| formula | space group | system | functional | result | observed |
|---|---|---|---|---|---|
| Sc3Cr2Si3 | Cmcm, no. 63 | - | r²SCAN | ρ_calc 3.86 g/cc; atomization energy per atom 4.76 eV atom⁻¹; electronic DOS g(EF) 0.34 per eV per atom | - |
| AlBNP | R3m | - | GGA-PBEsol | ρ_calc 3.003 g/cc; average nearest-neighbor distance 1.765 Å; cell length a 3.159 Å; unit-cell parameter c 15.89 Å; mean bond length between the P site and its 3 nearest neighbours 1.968 Å | - |
| CaTiVO5 | Pmn2_1, no. 31 | - | r²SCAN | ρ_calc 3.60 g/cc; formation energy with respect to competing phases 3 meV per atom; atomization energy per atom 6.36 eV atom⁻¹ | - |
| CoBeB | Ima2, no. 46 | - | r²SCAN | ρ_calc 5.74 g/cc; atomization energy per atom 5.15 eV atom⁻¹; electronic DOS g(EF) 0.37 per eV per atom | - |
| Ta2WMo3P2 | Fmm2, no. 42 | - | r²SCAN | ρ_calc 12.38 g/cc; formation energy with respect to competing phases 51 meV per atom; atomization energy per atom 6.41 eV atom⁻¹; electronic DOS g(EF) 0.30 per eV per atom | - |
| Ta2OsB2 | P4/mbm, no. 127 | - | r²SCAN | ρ_calc 16.03 g/cc; formation energy with respect to competing phases 21 meV per atom; atomization energy per atom 7.98 eV atom⁻¹; electronic DOS g(EF) 0.33 per eV per atom | - |
| Sr2(SO4)F2 | C2/c, no. 15 | - | r²SCAN | ρ_calc 4.12 g/cc; atomization energy per atom 5.21 eV atom⁻¹ | - |
| ScH2I | Cmc2_1, no. 36 | - | r2SCAN+rVV10 | ρ_calc 3.89 g/cc; formation energy with respect to competing phases 82 meV per atom; atomization energy per atom 3.40 eV atom⁻¹ | - |
| Ag2BaHg2O4 | P4/nbm, no. 125 | - | GGA-PBE | ρ_calc 7.88 g/cc; formation energy with respect to competing phases 7 meV per atom; atomization energy per atom 3.03 eV atom⁻¹ | - |
| Rb3CrS4 | Fmm2, no. 42 | - | r²SCAN | ρ_calc 2.91 g/cc; atomization energy per atom 3.30 eV atom⁻¹; electronic DOS g(EF) 0.50 per eV per atom | - |
| TiRhAl | Pnma, no. 62 | spin-unpolarized | r²SCAN | ρ_calc 6.73 g/cc; atomization energy per atom 5.41 eV atom⁻¹; electronic DOS g(EF) 0.558 per eV per atom | - |
| cubic lutetium dihydride | - | - | GGA-PBEsol | ρ_calc 9.611 g/cc; average nearest-neighbor distance 2.149 Å; cell length a 4.964 Å; mean bond length between the Lu site and its 8 nearest neighbours 2.149 Å | density = 9.22 g/cm³ (fluorite), a = 5.033 Å (fluorite type) |
| NaCo2Ge2 | I4/mmm, no. 139 | - | r²SCAN | ρ_calc 6.15 g/cc; formation energy with respect to competing phases 70 meV per atom; atomization energy per atom 3.71 eV atom⁻¹; electronic DOS g(EF) 0.54 per eV per atom | - |
| sodium tetrachloroiodate | P4/mbm, no. 127 | - | r²SCAN | ρ_calc 2.79 g/cc; formation energy with respect to competing phases 32 meV per atom; atomization energy per atom 2.11 eV atom⁻¹ | - |
| Mn3Cl8 | C2/m, no. 12 | - | r2SCAN+U+rVV10 | ρ_calc 3.04 g/cc; formation energy with respect to competing phases 30 meV per atom | - |
| Co2Al3Si3 | I-4m2 | - | r²SCAN | ρ_calc 4.00 g/cc; atomization energy per atom 4.52 eV atom⁻¹; electronic DOS g(EF) 0.47 per eV per atom | - |